Crystal, Symmetry, Method, Result
SrAgNpTe₃ (strontium silver neptunium telluride), P2₁/m, r²SCAN+rVV10, principal EFG component V_zz at the Ag site 2.08 ×10²¹ V/m²; Ag-site field-gradient asymmetry parameter 0.28; principal EFG component V_zz at the Sr site -2.12 ×10²¹ V/m²; Sr-site field-gradient asymmetry parameter 0.38; magnitude of e²qQ/h at the Sr site 15.7 MHz; highest Sr NQR frequency 2.58 MHz
C₁₁H₁₆ClNO₃, P1̄, r²SCAN+rVV10, principal EFG component V_zz at the N site 2.54 ×10²¹ V/m²; N-site field-gradient asymmetry parameter 0.16; magnitude of e²qQ/h at the N site 1.26 MHz; highest N NQR frequency 0.994 MHz; principal EFG component V_zz at the Cl site -2.36 ×10²¹ V/m²; Cl-site field-gradient asymmetry parameter 0.93
Sr2Ni2Zn15, R-3m, r2SCAN meta-GGA, principal EFG component V_zz at the Sr site -0.19 ×10²¹ V/m²; Sr-site field-gradient asymmetry parameter 0.00; magnitude of e²qQ/h at the Sr site 1.40 MHz; highest Sr NQR frequency 0.233 MHz; principal EFG component V_zz at the Ni site -1.61 ×10²¹ V/m²; Ni-site field-gradient asymmetry parameter 0.00
AgPt2Se4, Fd-3m, r2SCAN meta-GGA, principal EFG component V_zz at the Ag site 0.00 ×10²¹ V/m²; principal EFG component V_zz at the Se site -5.72 ×10²¹ V/m²; Se-site field-gradient asymmetry parameter 0.00
Cl2 H1 K3, Immm, r²SCAN+rVV10, principal EFG component V_zz at the H site -0.032 ×10²¹ V/m²; H-site field-gradient asymmetry parameter 0.70; magnitude of e²qQ/h at the H site 0.0022 MHz; highest H NQR frequency 0.002 MHz; principal EFG component V_zz at the Cl site 0.43 ×10²¹ V/m²; Cl-site field-gradient asymmetry parameter 0.47
K₂CuBr₃ (potassium copper bromide), Pnma, r²SCAN+rVV10, principal EFG component V_zz at the Cu site -1.66 ×10²¹ V/m²; Cu-site field-gradient asymmetry parameter 0.63; magnitude of e²qQ/h at the Cu site 8.83 MHz; highest Cu NQR frequency 4.70 MHz
MnTe₂ (manganese telluride), R3̄m, r²SCAN+rVV10, principal EFG component V_zz at the Mn site -0.27 ×10²¹ V/m²; Mn-site field-gradient asymmetry parameter 0.01; magnitude of e²qQ/h at the Mn site 2.18 MHz; highest Mn NQR frequency 0.655 MHz; principal EFG component V_zz at the Te site -2.83 ×10²¹ V/m²; Te-site field-gradient asymmetry parameter 0.00
intermetallic Ca₄Ni₃Ga, Pmm2, r2SCAN meta-GGA, principal EFG component V_zz at the Ga site 5.88 ×10²¹ V/m²; Ga-site field-gradient asymmetry parameter 0.91; magnitude of e²qQ/h at the Ga site 24.3 MHz; highest Ga NQR frequency 13.7 MHz
Ba3GaSb2O9, P-3m1, r2SCAN meta-GGA, principal EFG component V_zz at the Ga site -0.25 ×10²¹ V/m²; Ga-site field-gradient asymmetry parameter 0.00; magnitude of e²qQ/h at the Ga site 1.05 MHz; highest Ga NQR frequency 0.525 MHz; principal EFG component V_zz at the Sb site -0.25 ×10²¹ V/m²; Sb-site field-gradient asymmetry parameter 0.00
Ba₂PtGe (barium platinum germanide), P2₁/m, r2SCAN meta-GGA, principal EFG component V_zz at the Ge site 2.56 ×10²¹ V/m²; magnitude of e²qQ/h at the Ge site 12.1 MHz; highest Ge NQR frequency 2.02 MHz
Sr₅Ga₂As₆ (strontium gallium arsenide), Pbam, r²SCAN+rVV10, principal EFG component V_zz at the Ga site 7.08 ×10²¹ V/m²; Ga-site field-gradient asymmetry parameter 0.06; magnitude of e²qQ/h at the Ga site 29.3 MHz; highest Ga NQR frequency 14.7 MHz
Cu1 Hf1 Na1 S2 Se1, Cmcm, r2SCAN meta-GGA, principal EFG component V_zz at the Se site -2.45 ×10²¹ V/m²; Se-site field-gradient asymmetry parameter 0.87; principal EFG component V_zz at the S site 3.23 ×10²¹ V/m²; S-site field-gradient asymmetry parameter 0.57; magnitude of e²qQ/h at the S site 5.42 MHz; highest S NQR frequency 2.85 MHz
Ca6P2NS, P21/c, r2SCAN meta-GGA, principal EFG component V_zz at the P site -1.88 ×10²¹ V/m²; P-site field-gradient asymmetry parameter 0.51; principal EFG component V_zz at the N site -1.46 ×10²¹ V/m²; N-site field-gradient asymmetry parameter 0.85; magnitude of e²qQ/h at the N site 0.722 MHz; highest N NQR frequency 0.695 MHz
Cd₂NpMoO₈ (cadmium neptunium molybdenum oxide), Cmmm, r²SCAN+U, principal EFG component V_zz at the Cd site 3.24 ×10²¹ V/m²; Cd-site field-gradient asymmetry parameter 0.80; principal EFG component V_zz at the Mo site -20.9 ×10²¹ V/m²; Mo-site field-gradient asymmetry parameter 0.36; magnitude of e²qQ/h at the Mo site 11.1 MHz; highest Mo NQR frequency 3.25 MHz
Fe2TiTe3, P21/m, r²SCAN+rVV10, principal EFG component V_zz at the Ti site -1.56 ×10²¹ V/m²; Ti-site field-gradient asymmetry parameter 0.37; magnitude of e²qQ/h at the Ti site 9.31 MHz; highest Ti NQR frequency 1.97 MHz
LaRh₅As₂ (lanthanum rhodium arsenide), Immm, r2SCAN meta-GGA, principal EFG component V_zz at the La site 4.98 ×10²¹ V/m²; La-site field-gradient asymmetry parameter 0.38; magnitude of e²qQ/h at the La site 24.8 MHz; highest La NQR frequency 5.24 MHz; principal EFG component V_zz at the As site 10.3 ×10²¹ V/m²; As-site field-gradient asymmetry parameter 0.05
BaCu₂Zn₂As₃ (barium copper zinc arsenide), Cmcm, r2SCAN meta-GGA, principal EFG component V_zz at the Ba site 0.87 ×10²¹ V/m²; Ba-site field-gradient asymmetry parameter 0.43; magnitude of e²qQ/h at the Ba site 4.94 MHz; highest Ba NQR frequency 2.54 MHz; principal EFG component V_zz at the Cu site 1.44 ×10²¹ V/m²; Cu-site field-gradient asymmetry parameter 0.81
F5 Ge1 Se2, C2/m, r²SCAN+rVV10, principal EFG component V_zz at the Ge site 13.3 ×10²¹ V/m²; Ge-site field-gradient asymmetry parameter 0.49; magnitude of e²qQ/h at the Ge site 62.9 MHz; highest Ge NQR frequency 10.3 MHz; principal EFG component V_zz at the Se site -39.7 ×10²¹ V/m²; Se-site field-gradient asymmetry parameter 0.54
intermetallic VCu₄ZnAl₂, P4/mmm, r2SCAN meta-GGA, principal EFG component V_zz at the V site -0.40 ×10²¹ V/m²; V-site field-gradient asymmetry parameter 0.28; magnitude of e²qQ/h at the V site 0.502 MHz; highest V NQR frequency 0.107 MHz; principal EFG component V_zz at the Cu site -1.96 ×10²¹ V/m²; Cu-site field-gradient asymmetry parameter 0.10
Mg₃Rh₄Si (magnesium rhodium silicide), I4/mmm, r2SCAN meta-GGA, principal EFG component V_zz at the Rh site -0.71 ×10²¹ V/m²; Rh-site field-gradient asymmetry parameter 0.74; principal EFG component V_zz at the Si site 0.22 ×10²¹ V/m²; Si-site field-gradient asymmetry parameter 0.00
P1 S5 Zr4, C2/m, r2SCAN meta-GGA, principal EFG component V_zz at the P site 0.29 ×10²¹ V/m²; P-site field-gradient asymmetry parameter 0.32
intermetallic PtCu₅Al₂, Pbam, r2SCAN meta-GGA, principal EFG component V_zz at the Al site 0.98 ×10²¹ V/m²; Al-site field-gradient asymmetry parameter 0.44; magnitude of e²qQ/h at the Al site 3.49 MHz; highest Al NQR frequency 1.01 MHz
TlPHSe3, C2/m, r²SCAN+rVV10, principal EFG component V_zz at the Tl site -3.91 ×10²¹ V/m²; Tl-site field-gradient asymmetry parameter 0.21; principal EFG component V_zz at the P site -1.01 ×10²¹ V/m²; P-site field-gradient asymmetry parameter 0.75; principal EFG component V_zz at the H site 0.37 ×10²¹ V/m²; H-site field-gradient asymmetry parameter 0.23
PbSO3, Pnma, r2SCAN meta-GGA, principal EFG component V_zz at the Pb site -7.83 ×10²¹ V/m²; Pb-site field-gradient asymmetry parameter 0.47; principal EFG component V_zz at the S site -19.8 ×10²¹ V/m²; S-site field-gradient asymmetry parameter 0.05; magnitude of e²qQ/h at the S site 33.2 MHz; highest S NQR frequency 16.6 MHz
ordered Cu₂Te₂.₅Se₀.₅, Pmmn, r2SCAN meta-GGA, principal EFG component V_zz at the Se site 13.0 ×10²¹ V/m²; Se-site field-gradient asymmetry parameter 0.54
intermetallic Ca₂Pd₄GaSn₃, P4̄m2, r2SCAN meta-GGA, principal EFG component V_zz at the Ca site 0.77 ×10²¹ V/m²; Ca-site field-gradient asymmetry parameter 0.15; magnitude of e²qQ/h at the Ca site 0.756 MHz; highest Ca NQR frequency 0.162 MHz; principal EFG component V_zz at the Ga site -2.69 ×10²¹ V/m²; Ga-site field-gradient asymmetry parameter 0.00
La6 S1 Sb3 Se2, C2/m, r²SCAN+rVV10, principal EFG component V_zz at the Se site -2.44 ×10²¹ V/m²; Se-site field-gradient asymmetry parameter 0.16; principal EFG component V_zz at the S site -1.04 ×10²¹ V/m²; S-site field-gradient asymmetry parameter 0.44; magnitude of e²qQ/h at the S site 1.74 MHz; highest S NQR frequency 0.898 MHz
B2 F8 V1, C2/c, r²SCAN+U, principal EFG component V_zz at the V site 0.41 ×10²¹ V/m²; V-site field-gradient asymmetry parameter 0.38; magnitude of e²qQ/h at the V site 0.521 MHz; highest V NQR frequency 0.110 MHz; principal EFG component V_zz at the B site -0.77 ×10²¹ V/m²; B-site field-gradient asymmetry parameter 0.26
B2 Na3 O6 Sr1, P3̄m1, r2SCAN meta-GGA, principal EFG component V_zz at the Sr site -11.0 ×10²¹ V/m²; Sr-site field-gradient asymmetry parameter 0.00; magnitude of e²qQ/h at the Sr site 81.4 MHz; highest Sr NQR frequency 13.6 MHz; principal EFG component V_zz at the B site 2.73 ×10²¹ V/m²; B-site field-gradient asymmetry parameter 0.00
Ag1 Li2 P1 S4, Pmn2₁, r2SCAN meta-GGA, principal EFG component V_zz at the Li site 0.054 ×10²¹ V/m²; Li-site field-gradient asymmetry parameter 0.58; magnitude of e²qQ/h at the Li site 0.053 MHz; highest Li NQR frequency 0.028 MHz; principal EFG component V_zz at the Ag site 3.44 ×10²¹ V/m²; Ag-site field-gradient asymmetry parameter 0.37
ordered CaIn₀.₅Ga₃.₅, P4̄m2, r2SCAN meta-GGA, principal EFG component V_zz at the Ca site 0.76 ×10²¹ V/m²; Ca-site field-gradient asymmetry parameter 0.08; magnitude of e²qQ/h at the Ca site 0.750 MHz; highest Ca NQR frequency 0.161 MHz; principal EFG component V_zz at the In site -8.80 ×10²¹ V/m²; In-site field-gradient asymmetry parameter 0.00
Fr₂RbNbTe₄ (francium rubidium niobium telluride), I4̄2m, r²SCAN+rVV10, principal EFG component V_zz at the Nb site 0.016 ×10²¹ V/m²; Nb-site field-gradient asymmetry parameter 0.00; magnitude of e²qQ/h at the Nb site 0.127 MHz; highest Nb NQR frequency 0.021 MHz; principal EFG component V_zz at the Te site 3.74 ×10²¹ V/m²; Te-site field-gradient asymmetry parameter 0.31